Formula; Symmetry; System; experiment; Theory; Remark; Result
LuFClI; R3m, No. 160; -; -; rVV10; -; minimum optical phonon frequency ω_min at the Γ point (imaginary modes negative) 76.16 cm^-1
Zr2FeGe; P21/m; -; -; r²SCAN; -; minimum optical phonon frequency ω_min at the Γ point (imaginary modes negative) 102.3 cm^-1
InGaPSb; Pmm2, No. 25; [100] axis strained uniaxially by +3%; -; PBEsol; -; minimum optical phonon frequency ω_min at the Γ point (imaginary modes negative) 30.97 cm^-1
HfTiPd2Ge4; P4mm; -; -; PBEsol; -; minimum optical phonon frequency ω_min at the Γ point (imaginary modes negative) 83.91 cm^-1
L12 TiCo3; -; -3.6% biaxial strain in (111), no Poisson relaxation; -; PBEsol; doubtful: the cells may be in different spin or electronic states, so their differences needn't come from the stated change; minimum optical phonon frequency ω_min at the Γ point (imaginary modes negative) 212.9 cm^-1
HfZrIn; P4/nmm, No. 129; -; -; MACE-MPA-0 (machine-learned potential); -; minimum optical phonon frequency ω_min at the Γ point (imaginary modes negative) 56.02 cm^-1
TeBr3; Cm, No. 8; -; -; PET-OMat-S+D3(BJ) (machine-learned potential); -; minimum optical phonon frequency ω_min at the Γ point (imaginary modes negative) 25.28 cm^-1
TlSe-type InGaTe2; -; biaxial ε∥ = +2%, (110) plane; -; LDA; doubtful; minimum optical phonon frequency ω_min at the Γ point (imaginary modes negative) -41.87 cm^-1
NaO2Cl; C2/c, No. 15; [001] axis strained uniaxially by +1%; -; r²SCAN+D3(BJ); -; "minimum optical phonon frequency ω_min at the Γ point (imaginary modes negative) 82.10 cm^-1; orientationally averaged electronic relative permittivity εr,∞ 2.596; static refractive index n(0) averaged over directions 1.611"
MgPb2I6; C2/m; +3% uniaxial strain along [010]; -; PET-MAD-S 1.6+D3(BJ) (machine-learned potential); -; minimum optical phonon frequency ω_min at the Γ point (imaginary modes negative) 18.98 cm^-1
ilmenite magnesium titanium trioxide; -; -; refractive index 2.19 (geikielite (hexagonal), mean index); PBEsol; -; "minimum optical phonon frequency ω_min at the Γ point (imaginary modes negative) 222.0 cm^-1; orientationally averaged electronic relative permittivity εr,∞ 4.754; static refractive index n(0) averaged over directions 2.180; birefringence Δn (ne − no) -0.292"
CN; Pnnm, No. 58; biaxial ε∥ = -4.5%, (010) plane; -; HISS; -; minimum optical phonon frequency ω_min at the Γ point (imaginary modes negative) 390.7 cm^-1
BaZrN2; P4/nmm; at 12 GPa; -; r²SCAN; -; "minimum optical phonon frequency ω_min at the Γ point (imaginary modes negative) 87.26 cm^-1; orientationally averaged electronic relative permittivity εr,∞ 7.074; static refractive index n(0) averaged over directions 2.660"
Ta2Pd; P4/nmm, No. 129; +0.75% shear, axes [001] and [100]; -; EAM (force field); -; minimum optical phonon frequency ω_min at the Γ point (imaginary modes negative) 71.91 cm^-1
Zn2InN; R-3m; -; -; SevenNet-l3i5 (machine-learned potential); -; minimum optical phonon frequency ω_min at the Γ point (imaginary modes negative) 27.77 cm^-1
Pt3Au6ZnHg2; Cmm2; -1% biaxial strain in the (100) plane; -; PBEsol; -; minimum optical phonon frequency ω_min at the Γ point (imaginary modes negative) 49.73 cm^-1
Al5P2As2N; R3m; -; -; r²SCAN; -; minimum optical phonon frequency ω_min at the Γ point (imaginary modes negative) 59.01 cm^-1
TiSn3SSe7; P3m1, No. 156; -; -; rVV10; -; minimum optical phonon frequency ω_min at the Γ point (imaginary modes negative) 10.77 cm^-1
VPd2Ni2; C2/m; -; -; PBEsol; -; minimum optical phonon frequency ω_min at the Γ point (imaginary modes negative) 159.4 cm^-1
rhombohedral diantimony tritelluride; R-3m, No. 166; -; -; LDA; -; minimum optical phonon frequency ω_min at the Γ point (imaginary modes negative) 54.52 cm^-1
Ge5S2Se2Te; R3m; -; -; PBEsol; -; "minimum optical phonon frequency ω_min at the Γ point (imaginary modes negative) 42.86 cm^-1; isotropic average of the lattice thermal conductivity tensor at 300 K 1.262 W/mK; in-plane (⊥ c) lattice thermal conductivity at 300 K 1.407 W/mK; average lattice thermal conductivity of the isotopically pure crystal at 300 K 1.268 W/mK"
zinc monoxide; -; -3% biaxial strain in (10-10), no Poisson relaxation; -; HSE06; -; minimum optical phonon frequency ω_min at the Γ point (imaginary modes negative) 89.19 cm^-1
Co4Al3Sn; P4/mmm, No. 123; constrained to the Co4Al3Ge lattice; -; MACE-MPA-0 (machine-learned potential); -; minimum optical phonon frequency ω_min at the Γ point (imaginary modes negative) 111.1 cm^-1
In4Ga2As3Sb3; P3m1; +1% uniaxial strain along [1-100], other dimensions held; -; PET-OMat-S (machine-learned potential); -; minimum optical phonon frequency ω_min at the Γ point (imaginary modes negative) 23.36 cm^-1